Calculated properties

| compound | functional | remark | result | experimental value |
|---|---|---|---|---|
| Sr0.5Pb0.5Zr0.25Ge0.75O3/PbTiO3 on Sr0.5Pb0.5Zr0.25Ge0.75O3(001) | a dielectric-dependent hybrid+SOC | this method failed a lab check: barrier for electrons | electron barrier from the first layer into the second -0.937 eV | - |
| Ge0.96875Sn0.03125/AlAs on GaAs(110) | HSE06+SOC | this method failed a lab check: barrier for electrons | electron barrier from the first layer into the second 0.057 eV | - |
| β-AlGaO3/β-Al1.25In0.25Ga0.5O3 on β-AlGaO3(001) | a dielectric-dependent hybrid+SOC | - | electron barrier from the first layer into the second -0.307 eV; theoretical first layer's gap 6.349 eV; theoretical second layer's gap 6.066 eV | - |
| InAs/Al₀.₀₆₂₅Ga₀.₉₃₇₅As₀.₀₆₂₅Sb₀.₉₃₇₅ heterostructure, (001) orientation, at the in-plane lattice constant of GaSb | HSE06+SOC | - | electron barrier from the first layer into the second 0.819 eV; hole barrier from the first layer into the second -0.519 eV; theoretical first layer's gap 0.263 eV; theoretical second layer's gap 0.563 eV | - |
| AlₓGa₁₋ₓN (x = 0.6875)/AlN heterostructure, (0001) orientation, at the in-plane lattice constant of AlN | HSE06+SOC | - | electron barrier from the first layer into the second 0.560 eV; theoretical first layer's gap 4.797 eV; theoretical second layer's gap 5.636 eV | - |
| GaAs₁₋ₓSbₓ (x = 0.4375)/AlAs₁₋ₓSbₓ (x = 0.4375) heterostructure, (001) orientation, at the in-plane lattice constant of AlAs₀.₅₆₂₅Sb₀.₄₃₇₅ | HSE06+SOC | - | electron barrier from the first layer into the second 0.376 eV; hole barrier from the first layer into the second 0.485 eV; theoretical first layer's gap 0.693 eV; theoretical second layer's gap 1.55 eV | - |
| AlAs₁₋ₓPₓ (x = 0.5625)/In₀.₃₁₂₅Al₀.₂₅Ga₀.₄₃₇₅As heterostructure, (110) orientation, at the in-plane lattice constant of In₀.₃₇₅Al₀.₆₂₅P | HSE06+SOC | - | electron barrier from the first layer into the second 0.140 eV; hole barrier from the first layer into the second -0.861 eV; theoretical first layer's gap 2.019 eV; theoretical second layer's gap 1.297 eV | - |
| InₓGa₁₋ₓAs (x = 0.0625)/AlₓGa₁₋ₓAs (x = 0.8125) heterostructure, (001) orientation, at the in-plane lattice constant of GaAs | HSE06+SOC | - | electron barrier from the first layer into the second 0.276 eV; hole barrier from the first layer into the second 0.500 eV; theoretical first layer's gap 1.191 eV; theoretical second layer's gap 1.967 eV | - |
| InAs/In₀.₅₆₂₅Al₀.₄₃₇₅As₀.₃₇₅Sb₀.₆₂₅ heterostructure, (110) orientation, at the in-plane lattice constant of GaSb | HSE06+SOC | - | electron barrier from the first layer into the second 0.953 eV; hole barrier from the first layer into the second -0.328 eV; theoretical first layer's gap 0.253 eV; theoretical second layer's gap 0.878 eV | - |
| CdTe/CdS₁₋ₓTeₓ (x = 0.875) heterostructure, (001) orientation, at the in-plane lattice constant of CdTe | HSE06+SOC | - | electron barrier from the first layer into the second -0.183 eV; hole barrier from the first layer into the second 0.015 eV; theoretical first layer's gap 1.266 eV; theoretical second layer's gap 1.099 eV | - |
| AlₓGa₁₋ₓAs (x = 0.125)/In₀.₃₇₅Al₀.₆₂₅P₀.₇₅Sb₀.₂₅ heterostructure, (001) orientation, at the in-plane lattice constant of GaAs | HSE06+SOC | - | electron barrier from the first layer into the second 0.0357 eV; hole barrier from the first layer into the second -0.0850 eV; theoretical first layer's gap 1.44 eV; theoretical second layer's gap 1.39 eV | - |
| SrZrₓHf₁₋ₓO₃ (x = 0.25)/KTaO₃ heterostructure, (001) orientation, at the in-plane lattice constant of SrZr₀.₂₅Hf₀.₇₅O₃ | a dielectric-dependent hybrid+SOC | this method failed a lab check: barrier for electrons | electron barrier from the first layer into the second -2.208 eV | - |
| ZnₓMg₁₋ₓTe (x = 0.875)/ZnSe₁₋ₓTeₓ (x = 0.875) heterostructure, (001) orientation, at the in-plane lattice constant of ZnTe | HSE06+SOC | - | electron barrier from the first layer into the second -0.163 eV; hole barrier from the first layer into the second -0.0234 eV; theoretical first layer's gap 2.02 eV; theoretical second layer's gap 1.84 eV | - |
| Al0.9375Ga0.0625As0.875P0.125/GaAs on In0.4375Ga0.5625P(001) | HSE06+SOC | - | electron barrier from the first layer into the second -0.041 eV; hole barrier from the first layer into the second -0.614 eV; theoretical first layer's gap 1.977 eV; theoretical second layer's gap 1.321 eV | - |
| AlSb/InAs heterostructure, (001) orientation, at the in-plane lattice constant of InAs | HSE06+SOC | - | electron barrier from the first layer into the second -1.350 eV; hole barrier from the first layer into the second 0.231 eV; theoretical first layer's gap 1.419 eV; theoretical second layer's gap 0.300 eV | the interface of AlSb with InAs: conduction band offset = 1.35 eV (AlSb's edge is the higher, InAs Gamma minimum to AlSb X minima); the interface of InAs with AlSb: valence band offset = 0.11 eV (AlSb's edge is the higher, 300 K) |
| Al0.4375Ga0.5625Sb/Al0.0625Ga0.9375Sb on GaSb(001) | HSE06+SOC | - | electron barrier from the first layer into the second -0.318 eV; hole barrier from the first layer into the second -0.161 eV; theoretical first layer's gap 1.12 eV; theoretical second layer's gap 0.640 eV | - |